DFT results

Q: What does r2SCAN+rVV10 give for RbCuZrTe3 (space group P2_1/m)?
A: The field gradient Vzz (Rb) is -2.63 ×10²¹ V/m², the field gradient's asymmetry (Rb) is 0.47, the quadrupole coupling size (Rb) is 8.49 MHz, the highest NQR line (Rb) is 4.39 MHz, the field gradient Vzz (Cu) is 1.90 ×10²¹ V/m² and the field gradient's asymmetry (Cu) is 0.03.

Task: estimate the r2SCAN with HSE06's shift result for amorphous Ge0.08Si0.21Te0.52Se0.19 (remark: a learned potential made the glass; this method failed a lab check: Tauc gap, between like materials).
Answer: calculated Tauc gap 0.853 eV

Q: What does HSE06 hybrid DFT give for Sn4Se3Te (space group Cmmm)?
A: The energy of formation is -0.35 eV/atom.

Q: What does r2SCAN meta-GGA give for Ta5Fe4Ru (space group P4/mmm)?
A: The mean Bader basin volume (Ta) is 14.5 Å³, the mean Bader basin volume (Fe) is 14.0 Å³ and the mean Bader basin volume (Ru) is 18.1 Å³.

Experiment gives V3B4 (Immm) a formation enthalpy of -486.6 kJ/mol (298 K).
Task: estimate the r2SCAN meta-GGA result for V3B4 (space group Immm).
Answer: energy of formation -0.87 eV/atom

Q: What does r2SCAN meta-GGA give for CsPaUO6 (space group Imma)?
A: The calculated least direct gap is 2.30 eV and the calculated band gap with spin-orbit coupling is 1.95 eV.

Task: estimate the r2SCAN with HSE06 band edges result for Ga vacancy in Ga2SiS (space group I-42d) (remark: further charges may be stable).
Answer: unpaired electrons (charge +1) 0.00, unpaired electrons (charge -1) 0.00, unpaired electrons (charge -2) 1 and unpaired electrons (charge -3) 0.00

Q: What does r2SCAN+rVV10 give for K6CdTe4 (space group P6_3mc) (remark: without LO-TO splitting)?
A: The top optical phonon is 153 cm-1.

Task: estimate the r2SCAN meta-GGA result for TiTaB (space group Cmcm).
Answer: states at Fermi level with spin-orbit coupling 0.91 per eV per atom and cohesive energy with spin-orbit coupling 6.66 eV/atom

Task: estimate the HSE06 hybrid DFT result for PbAc2I2 (space group R-3m).
Answer: calculated band gap 0.73 eV

Task: estimate the HSE06 hybrid DFT result for the point defect C_O in amorphous Hf–Si–O (16.7 at.% Hf, 16.7 at.% Si and 66.7 at.% O) (remark: this method missed its lab check; a learned potential made the glass).
Answer: standard deviation over sites of the vertical level above valence band (charge -2 to -1) 0.58 eV

Task: estimate the r2SCAN+rVV10 result for C9H15N5O3 (space group P-1).
Answer: volume 7.9 Å³/atom

Task: estimate the r2SCAN+U result for BaLa4Cu4FeO13 (space group P4/m) (300 K) (remark: metallic, and in good metals electrons carry most of the heat; the lattice part leaves out scattering by electrons, so may be too high).
Answer: lattice thermal conductivity 2.7 W/(m K), isotopically pure lattice thermal conductivity 2.7 W/(m K), lattice thermal conductivity in 100 nm grains 2.2 W/(m K), lattice thermal diffusivity 0.97 mm²/s, isochoric heat capacity 2.77 MJ/(m³ K) and heat capacity weighted anharmonic linewidth percent of frequency 3.9

Task: estimate the r2SCAN meta-GGA result for CaAgIn (space group Imm2).
Answer: resistivity times mean free path along worst axis 27.1 ×10⁻¹⁶ Ω m²

Task: estimate the r2SCAN meta-GGA result for TiNbVAl (space group F-43m).
Answer: log moment slope with log volume 1.58 and hydrostatic bulk modulus 130 GPa

Q: What does r2SCAN+rVV10 give for a film of cubic FeSi(110) on cubic BP(110)?
A: The work of separation is 3.04 J/m², the shortest distance across is 1.99 Å and the interface dipole is 0.0166 eV.

Q: What does r2SCAN+rVV10 give for a film of hexagonal Hf(0001) on orthorhombic LaYO3(100)?
A: The shortest distance across is 2.02 Å and the interface dipole is 2.77 eV.

Q: What does r2SCAN meta-GGA give for FeRh4Zn2In (space group P4/mmm)?
A: The field gradient Vzz (Fe) is -0.90 ×10²¹ V/m², the field gradient's asymmetry (Fe) is 0.00, the field gradient Vzz (Rh) is 0.69 ×10²¹ V/m², the field gradient's asymmetry (Rh) is 0.93 and the field gradient Vzz (In) is 0.04 ×10²¹ V/m².

Task: estimate the r2SCAN+rVV10 result for CrGeON (space group P4/nmm).
Answer: electrons per atom (filled shells, Cr 3d) 4.5, band centre from the Fermi level (filled shells, Cr 3d) -3.04 eV, electrons per atom (filled shells, Ge 4s) 1.6, band centre from the Fermi level (filled shells, Ge 4s) -6.83 eV, electrons per atom (filled shells, Ge 4p) 1.3 and band centre from the Fermi level (filled shells, Ge 4p) -5.07 eV

Q: What does r2SCAN meta-GGA give for Zr6InBi2 (space group P-62m)?
A: The states at Fermi level with spin-orbit coupling is 0.35 per eV per atom.

Task: estimate the r2SCAN meta-GGA result for MgAu2F8 (space group P21/c).
Answer: electron Frohlich coupling 4.56, electron polaron binding 230 meV and mean longitudinal polar phonon 49 meV

Q: What does HSE06 + spin-orbit coupling give for holes in CsLiSO4 (space group Pnma)?
A: The Seebeck coefficient at 600 K (doping 1e+18 per cm³) is 796 μV/K, the Seebeck coefficient at 600 K (doping 1e+19 per cm³) is 598 μV/K, the Seebeck coefficient at 600 K (doping 1e+20 per cm³) is 400 μV/K and the Seebeck coefficient at 600 K (doping 1e+21 per cm³) is 206 μV/K.

Q: What does r2SCAN+rVV10 give for BaAg2SiTeSe3 (space group Cm)?
A: The gap slope with pressure is -30.7 meV/GPa, the calculated gap slope with log volume is 1.23 eV, the calculated least direct gap slope with log volume is 3.48 eV and the hydrostatic bulk modulus is 40.1 GPa.

Task: estimate the r2SCAN meta-GGA result for Sr3Pd2Au2Sn4 (space group Immm).
Answer: electrons per atom (filled shells, Sn 5p) 3.3 and band centre from the Fermi level (filled shells, Sn 5p) -2.51 eV

Task: estimate the r2SCAN meta-GGA result for TaRh2Pt4 (space group C2/m).
Answer: interband ε2 (0.5 eV) 129, interband ε2 (0.75 eV) 95, interband ε2 (1 eV) 74, interband ε2 (1.25 eV) 65, interband ε2 (1.5 eV) 51 and interband ε2 (2 eV) 31

Q: What does r2SCAN+rVV10 give for BaLaIr (space group R-3m)?
A: The states at Fermi level with spin-orbit coupling is 0.51 per eV per atom.

Task: estimate the r2SCAN meta-GGA result for Rb3PTe4 (space group I-43m).
Answer: calculated smallest direct gap 0.976 eV

Task: estimate the r2SCAN meta-GGA result for Zr5Al (space group Cm).
Answer: field gradient Vzz (Al) 2.17 ×10²¹ V/m², field gradient's asymmetry (Al) 0.14, quadrupole coupling size (Al) 7.69 MHz and highest NQR line (Al) 2.30 MHz

Q: What does r2SCAN with HSE06 band edges give for Fe on Y's site in YBiO3 (space group R3c) (in the growth that favours it most) (remark: further charges may be stable)?
A: The formation energy with Fermi level at valence band top (charge -3) is 11.03 eV.

Q: What does r2SCAN meta-GGA give for Ba2Pt5Si (space group I4mm)?
A: The volume is 22.8 Å³/atom.

Q: What does r2SCAN meta-GGA give for Mg2Rh5GeB2 (space group P4/mbm)?
A: The interband ε2 (0.5 eV) is 47, the interband ε2 (0.75 eV) is 45, the interband ε2 (1 eV) is 29, the interband ε2 (1.25 eV) is 24, the interband ε2 (1.5 eV) is 20 and the interband ε2 (2 eV) is 17.

Task: estimate the Boltzmann equation in PBEsol result for AgCuCdSiTe4 (space group I-4) (temperature: 300).
Answer: mean lattice thermal conductivity at 300 K by the Boltzmann equation in PBEsol 2.45 W/(m K), lattice thermal conductivity in its worst direction at 300 K by the Boltzmann equation in PBEsol 2.22 W/(m K), ratio of the best direction's lattice thermal conductivity to the worst's at 300 K by the Boltzmann equation in PBEsol 1.15, mean width of the phonons, as a share of their frequency, at 300 K by the Boltzmann equation in PBEsol 2.61 % and share of the lattice thermal conductivity that is tunnelling between modes at 300 K by the Boltzmann equation in PBEsol 3.09 %